First-principles data

CoSrF₆ (R3̄) by r²SCAN+U => elastic constant (C11) 41.2 GPa, elastic constant (C12) 12.1 GPa, elastic constant (C13) 15.6 GPa, elastic constant (C33) 53.7 GPa, elastic constant (C44) 23.2 GPa, elastic constant (C14) -8.5 GPa
β-tin tetraborate by HSE06, with r²SCAN's spin-orbit correction => theoretical band gap in the photodiode 4.73 eV
TiMg₂CeN₄ (Pmn2₁) by r2SCAN => mean Bader basin volume (Ce) 17.6 Å³, mean Bader basin volume (Mg) 5.3 Å³, mean Bader basin volume (Ti) 8.5 Å³, mean Bader basin volume (N) 17.9 Å³
LaNi2B2 (C2/c) by r2SCAN => mean interband ε2 from 800 to 2500 nm 30
amorphous 83.7SiO₂-16.3B₂O₃ (mol%) by r2SCAN (remark: a learned potential made the glass) => static dielectric constant 3.75
InLaF₆ (Fm3̄m), negative charge carriers (e⁻) by r²SCAN + spin-orbit coupling => Seebeck coefficient at 900 K (doping 1e+18 per cm³) -609 μV/K, Seebeck coefficient at 900 K (doping 1e+19 per cm³) -412 μV/K, Seebeck coefficient at 900 K (doping 1e+20 per cm³) -220 μV/K, Seebeck coefficient at 900 K (doping 1e+21 per cm³) -66 μV/K
InAu₂Co (Pmmm) by r2SCAN (remark: doubtful: it relaxed to a cell whose proportions differ from the given one's by over 8%) => net moment 0.00 μB per atom
Ba4IrAu (C2/c) by r²SCAN+rVV10 => states at the Fermi level per eV per atom of its element (Ba 5d) 0.52, states at the Fermi level per eV per atom of its element (Ir 5d) 0.11, states at the Fermi level per eV per atom of its element (Au 5d) 0.012
β-Ba₂TiO₄(101̄)/zinc-blende ZnTe(110) heterojunction by r²SCAN+rVV10 with HSE06 band edges => valence offset (film less substrate) -2.51 eV, conduction offset (film less substrate) 1.22 eV
Th₂AcGeN₅ (I4/mcm) by r2SCAN => energy of formation -1.44 eV per atom
Ni2InF8 (C2/m), on the lattice of Pd2InF8 by HSE06 => net moment 0.27 μB per atom
PuTl₂RbF₆ (P2₁/c) by r2SCAN => volume 21.6 Å³ per atom
amorphous B59Li25Y16 oxide by r2SCAN (remark: a learned potential made the glass) => static dielectric constant 8.814
Ca6MgIn3 (P21/m) by r2SCAN => resistivity times mean free path along worst axis 83.7 ×10⁻¹⁶ Ω m²
FeCoS₄ (P2/m) by r2SCAN => plasma frequency 2.14 eV, rms Fermi velocity 3.61 ×10⁵ m/s, resistivity times mean free path 40.8 ×10⁻¹⁶ Ω m², lowest plasma frequency 1.85 eV, highest plasma frequency 2.51 eV, resistivity times mean free path along best axis 31.3 ×10⁻¹⁶ Ω m²
Ba₂GeS₄ (Pnma), negative charge carriers (e⁻) by HSE06 + spin-orbit coupling => Seebeck coefficient at 600 K (doping 1e+18 per cm³) -580 μV/K, Seebeck coefficient at 600 K (doping 1e+19 per cm³) -383 μV/K, Seebeck coefficient at 600 K (doping 1e+20 per cm³) -198 μV/K, Seebeck coefficient at 600 K (doping 1e+21 per cm³) -62 μV/K
GaHf₃C (Cmcm) by r2SCAN => net moment 0.00 μB per atom
Pu₂BiK₃Se₆ (C2/m) by r²SCAN+rVV10 shifted to the HSE06 gap => theoretical onset above band gap 0.15 eV, onset of direct absorption at 10 per μm 4.13 eV, direct absorption at 589 nm 0.00 per μm, efficiency of an ideal solar cell 0.5 μm thick by direct absorption 6.1 %
ordered ScCd₀.₂Zn₀.₈ (P4/mmm) by r2SCAN => resistivity times mean free path along worst axis 17.1 ×10⁻¹⁶ Ω m²
In3Al2N4As (R3m), -1% biaxial strain in the (10-10) plane by MS-B86bl => density of states within about 0.2 eV of the Fermi level 0.050 states/eV per atom
ZnAg₂O₂ (P4₃2₁2) by r2SCAN => bulk over shear modulus 3.85, longitudinal sound speed 4.41 km/s, transverse sound speed 1.94 km/s, mean sound speed 2.19 km/s, Debye temperature 269 K, minimum lattice thermal conductivity 0.79 W/(m K)
Sr₂NiSe₃O₉ (P1̄), at 300 K by r²SCAN+U => frequency below which heat is carried in 100 nm grains (50%) 41 cm-1, frequency below which heat is carried in 100 nm grains (90%) 134 cm-1
w-aluminum nitride, substitutional Si on the N site by r²SCAN with HSE06 band edges (remark: further charges may be stable) => zero phonon line (hole capture at charge -1) 3.07 eV, relaxation energy (hole capture at charge -1) 0.67 eV, mean phonon energy (hole capture at charge -1) 78 meV, lower bound on the Huang Rhys factor (hole capture at charge -1) 8.6, classical barrier to nonradiative capture (hole capture at charge -1) 2.15 eV, emission peak if radiative (hole capture at charge -1) 2.40 eV
Hg₂KCs₃F₉ (P3̄m1) by r2SCAN => net moment 0.07 μB per atom